Calculated properties

1. a-Ge₀.₁₂As₀.₀₇S₀.₈₁: r2SCAN+rVV10 (remark: a learned potential made the glass) mass density ρ_m 2.436 g cm⁻³, Young modulus 10.413 GPa, ⟨CN⟩ 2.311, average nearest-neighbor bond length 2.174 Å, formation energy per atom -0.071 eV atom⁻¹
2. La₄CBi₂ (I4/mmm, tetragonal): r2SCAN+rVV10 occupation n_5d per La atom 2.0, occupation n_4f per La atom 0.2, mean energy of the filled lanthanum 4f states measured from the Fermi level -1.69 eV, occupation n_2p per C atom 3.0, mean energy of the filled carbon 2p states measured from the Fermi level -2.11 eV, occupation n_6s per Bi atom 1.6
3. Na₂Pb₂USe₆ (C2/m, monoclinic): r2SCAN+rVV10 shifted to the HSE06 gap refractive index along c* at a wavelength of 589 nm 2.86, refractive index n_a at 589 nm 3.73, refractive index along the b axis at 589 nm 3.88
4. CoNiPd₂ (P4/mmm, tetragonal): r2SCAN magnitude of C_Q(Ni) 0.719 MHz, highest ν_NQR(Ni) 0.359 MHz, main component V_zz of the EFG tensor at Pd 2.00 ×10²¹ V/m², electric field gradient asymmetry η at the palladium nucleus 0.00, magnitude of C_Q(Pd) 31.9 MHz, highest ν_NQR(Pd) 9.56 MHz
5. MgHf3N (Pm-3m): vdW-DF DOS within ~0.2 eV of E_F 0.556 states/eV per atom
6. Sr₃Pd₂Al₉ (Immm, orthorhombic): r2SCAN main component V_zz of the EFG tensor at Pd 4.33 ×10²¹ V/m², electric field gradient asymmetry η at the palladium nucleus 0.44, magnitude of C_Q(Pd) 69.1 MHz, highest ν_NQR(Pd) 20.0 MHz
7. MgZnSe₂ (Pmn2₁, orthorhombic), selenium-site vacancy, on the 2a site, fractional coordinates 0, 0.38, 0.26: DD-RSH-CAM transition level (2+/0) above E_v 2.21 eV, transition level (2+/0) below E_c 1.56 eV, acceptor ionization energy (0/-) 3.40 eV, acceptor level (0/-) below E_c 0.38 eV, double acceptor level (-/2-) above E_v 3.47 eV, double acceptor level (-/2-) below E_c 0.31 eV
8. K₃ThPa₂O₉ (P3̄m1, trigonal): r2SCAN N(E_F) with SOC 0.22 per eV per atom
9. Zr₆MnP₂ (P6̄2m, hexagonal): r2SCAN formation energy -0.76 eV atom⁻¹
10. tetragonal potassium hexafluoroantimonate (P4₂/mcm, tetragonal), free holes: HSE06 + spin-orbit coupling (remark: The holes are so heavy that they may hop rather than move in bands, which the calculation assumes) maximum PF/τ at room temperature 8.8 ×10¹⁰ W/(m K² s), maximum PF/τ at 600 K 8.3 ×10¹⁰ W/(m K² s), maximum PF/τ at 900 K 8.1 ×10¹⁰ W/(m K² s)
11. film of YRh on InGaAs₂ (001): r2SCAN energy per unit interface area -0.37 J/m²
12. Ni2InSi (P63/mmc): r2SCAN magnitude of C_Q(In) 15.7 MHz, highest ν_NQR(In) 2.62 MHz, main component V_zz of the EFG tensor at Si 7.05 ×10²¹ V/m², electric field gradient asymmetry η at the silicon nucleus 0.00
13. BaMgRuIn₂ (P4/mmm, tetragonal): r2SCAN main component V_zz of the EFG tensor at In -30.9 ×10²¹ V/m², electric field gradient asymmetry η at the indium nucleus 0.33, magnitude of C_Q(In) 577 MHz, highest ν_NQR(In) 95.4 MHz
14. Sc₆IrPd₅ (Cmmm, orthorhombic): r2SCAN bulk modulus 129 GPa
15. Ba2YAmO6 (Fm-3m): r2SCAN maximum spin moment within an atomic sphere 3.93 μB
16. cesium hydride (Cmcm, orthorhombic): r2SCAN+rVV10 upper limit of the phonon spectrum 748 cm-1, highest longitudinal-optic mode frequency at the Brillouin zone centre 748 cm-1